Q: What does DFT-r2SCAN give for tetragonal ordered Ge0.5Si0.5S2 (space group I-4)?
A: The wavenumber of the most intense Raman band in the region above 50 cm⁻¹ is 305 cm-1, the scattering efficiency S of the strongest band at Raman shifts above 50 cm⁻¹ is 1744.8 10⁻⁹ per cm and steradian, the differential Raman cross-section per unit volume summed over all non-LO lines above 50 cm⁻¹ is 2883.3 10⁻⁹ per cm and steradian, the fraction of the total integrated Raman intensity in the strongest peak is 61 % and the ω_max(Γ) without LO-TO splitting is 527 cm-1.